DFT results

With r2SCAN with the gap of HSE06, with independent particles, we obtain for T2-MgAl2C2 (P-3m1) a largest principal refractive index at 1310 nm of 2.78.